First-principles data

r2SCAN predicts that Cu6Sn5 with Pb on 2 of 10 Sn sites has a volume change on formation from the elements of -5.46 %, a Δ_fH of -0.0002 eV/atom and an energy relative to the lowest-energy decomposition products of 0.0375 eV/atom.
PBEsol+DMFT gives tetragonal TiFe₃Al₂ in No. 123 an electronic specific heat coefficient C_el/T of 30.210 mJ/(mol K²).
r2SCAN predicts that tetragonal TiCoGa₅ in No. 123 has an E_above_hull of 0.0 meV atom⁻¹, an energy of cohesion of 3.69 eV/atom, a density of states at the Fermi level of 0.35 per eV per atom, an unenhanced Sommerfeld coefficient γ of 5.81 mJ/(mol K²) and a calculated density of 7.24 g/cc.
PBEsol+DMFT gives trigonal Ni₇Pt₂ in No. 162 an electronic specific heat coefficient C_el/T of 124.92 mJ/(mol K²).
PBEsol+DMFT predicts that tetragonal ordered CoPt₄Zn₀.₅Cd₀.₅ in No. 139 (at 15 GPa) has an electronic specific heat coefficient C_el/T of 61.44 mJ/(mol K²).
Experimentally, Mn (cubic) has a Sommerfeld coefficient of 14 mJ/(mol K²). PBEsol+DMFT gives Mn in Pm-3n an electronic specific heat coefficient C_el/T of 8.875 mJ/(mol K²).
PBEsol+DMFT gives cubic Ta₂NbRu in No. 225 an electronic specific heat coefficient C_el/T of 6.604 mJ/(mol K²).
PBEsol+DMFT predicts that ZnFe3S4 in P-43m (remark: not the ground state) has an electronic specific heat coefficient C_el/T of 47.000 mJ/(mol K²).
r2SCAN predicts that MgAg2SnS4 in I-4 has a lowest zone-centre optic mode frequency (negative when imaginary) of 31.08 cm-1, an average linear thermal expansion coefficient at 300 K of 4.720 ×10⁻⁶ K⁻¹, a mode-averaged Grüneisen parameter at T = 300 K of 0.508, a heat capacity C_p at 300 K of 183.04 J/(mol K) and an absolute entropy at 298.15 K of 284.24 J/(mol K).
PBEsol+DMFT gives MgRh2In in Fm-3m an electronic specific heat coefficient C_el/T of 3.640 mJ/(mol K²).
r2SCAN predicts that hexagonal LiBC (lithium borocarbide) in No. 194 has a vibrational contribution to the entropy at 50 K of 0.3 J/(mol K), a vibrational contribution to the entropy at 100 K of 1.8 J/(mol K), a vibrational contribution to the entropy at 200 K of 12.3 J/(mol K), a vibrational contribution to the entropy at 298 K of 24.9 J/(mol K), a vibrational contribution to the entropy at 600 K of 60.3 J/(mol K) and a vibrational contribution to the entropy at 1000 K of 93.6 J/(mol K).
r2SCAN, quasi-harmonic to first order, at constant pressure, with the electrons' part, if any gives AlRhO3 in C2/m a C_p(300 K) from r2SCAN of 85.0 J/(mol K).
PET-MAD, harmonic, at constant volume, on a structure that the potential relaxed and DFT didn't gives YCu3O3 in P2/c a harmonic heat capacity at 298 K by a learned potential of 143.5 J/(mol K).
PBEsol+DMFT gives Sc5Ni in C2/m an electronic specific heat coefficient C_el/T of 21.450 mJ/(mol K²).
r2SCAN gives tetragonal Ti₈FeAu₃ in No. 123 an E_above_hull of 75 meV atom⁻¹, an energy of cohesion of 4.67 eV/atom, a density of states at the Fermi level of 0.47 per eV per atom, an unenhanced Sommerfeld coefficient γ of 13.3 mJ/(mol K²), a calculated density of 8.78 g/cc and a formation energy per atom including spin-orbit coupling of -0.318 eV/atom.
PBEsol+DMFT gives tetragonal Y₂CoCu in No. 123 (remark: not the ground state) an electronic specific heat coefficient C_el/T of 16.644 mJ/(mol K²).
r2SCAN gives monoclinic K₂Cu₂PdSe₄ in No. 12 an E_above_hull of 69 meV atom⁻¹, an energy of cohesion of 3.29 eV/atom, a density of states at the Fermi level of 0.33 per eV per atom, an unenhanced Sommerfeld coefficient γ of 7.11 mJ/(mol K²) and a calculated density of 5.13 g/cc.
PBEsol+DMFT predicts that tetragonal Ca₂RhAgN in No. 123 has an electronic specific heat coefficient C_el/T of 4.970 mJ/(mol K²).
PBEsol+DMFT gives Ir4CoAl5 in P4/mmm an electronic specific heat coefficient C_el/T of 7.38 mJ/(mol K²).
r2SCAN+U predicts that Sr2Mo2O5N in Pmmm has an E_above_hull of 60 meV atom⁻¹, a density of states at the Fermi level of 0.20 per eV per atom, an unenhanced Sommerfeld coefficient γ of 4.7 mJ/(mol K²) and a calculated density of 6.00 g/cc.
r2SCAN gives monoclinic Y₂Ru₂CP₂ in No. 12 an E_above_hull of 97 meV atom⁻¹, an energy of cohesion of 6.03 eV/atom, a density of states at the Fermi level of 0.55 per eV per atom, an unenhanced Sommerfeld coefficient γ of 9.03 mJ/(mol K²) and a calculated density of 6.54 g/cc.
r2SCAN gives Sc2HfFe in Cmcm an E_above_hull of 128 meV atom⁻¹, an energy of cohesion of 4.74 eV/atom, a density of states at the Fermi level of 0.83 per eV per atom, an unenhanced Sommerfeld coefficient γ of 7.84 mJ/(mol K²), a calculated density of 6.71 g/cc and a formation energy per atom including spin-orbit coupling of 0.029 eV/atom.
PBEsol+DMFT gives trigonal Al₃NiPt in No. 156 an electronic specific heat coefficient C_el/T of 2.575 mJ/(mol K²).
PBEsol+DMFT predicts that orthorhombic TiCrMo in No. 74 has an electronic specific heat coefficient C_el/T of 4.896 mJ/(mol K²).
r2SCAN predicts that orthorhombic LaPt₂Ge in No. 63 has an E_above_hull of 11 meV atom⁻¹, an energy of cohesion of 5.88 eV/atom, a density of states at the Fermi level of 0.62 per eV per atom, an unenhanced Sommerfeld coefficient γ of 5.84 mJ/(mol K²), a calculated density of 12.06 g/cc and a formation energy per atom including spin-orbit coupling of -1.059 eV/atom.
r2SCAN predicts that cubic NaIr₄P₁₂ in No. 204 has an E_above_hull of 25 meV atom⁻¹, an energy of cohesion of 4.84 eV/atom, a density of states at the Fermi level of 0.47 per eV per atom, an unenhanced Sommerfeld coefficient γ of 18.9 mJ/(mol K²), a calculated density of 7.32 g/cc and a formation energy per atom including spin-orbit coupling of -0.702 eV/atom.
r2SCAN, harmonic, at constant volume gives trigonal RbSc₃Hf₂N₆ in No. 164 (element: Rb) a r²SCAN-calculated harmonic lattice heat capacity C_v at 298 K of 232 J/(mol K).
r2SCAN predicts that cubic VCrFeAl in No. 216 has an E_above_hull of 58 meV atom⁻¹, an energy of cohesion of 4.27 eV/atom, a density of states at the Fermi level of 0.75 per eV per atom, an unenhanced Sommerfeld coefficient γ of 7.04 mJ/(mol K²) and a calculated density of 6.20 g/cc.
r2SCAN predicts that orthorhombic Ti₃Rh₅ in No. 55 has a C_V,m at 50 K of 47.2 J/(mol K), a C_V,m at 100 K of 120.8 J/(mol K), a C_V,m at 200 K of 172.8 J/(mol K), a C_V,m at 298 K of 187.2 J/(mol K), a C_V,m at 600 K of 196.0 J/(mol K) and a C_V,m at 1000 K of 198.4 J/(mol K).
r2SCAN predicts that orthorhombic Mo₂CoNi in No. 47 has an E_above_hull of 99 meV atom⁻¹, an energy of cohesion of 5.08 eV/atom, a density of states at the Fermi level of 0.71 per eV per atom, an unenhanced Sommerfeld coefficient γ of 6.64 mJ/(mol K²) and a calculated density of 9.90 g/cc.
PBEsol+DMFT gives rhombohedral BaVO₃ in No. 166 an electronic specific heat coefficient C_el/T of 8.850 mJ/(mol K²).
r2SCAN predicts that trigonal BaB₁₂H₁₂ (barium dodecahydro-closo-dodecaborate) in No. 159 has a C_V,m at 50 K of 38 J/(mol K), a C_V,m at 100 K of 62 J/(mol K), a C_V,m at 200 K of 125 J/(mol K), a C_V,m at 298 K of 220 J/(mol K), a C_V,m at 600 K of 410 J/(mol K) and a C_V,m at 1000 K of 510 J/(mol K).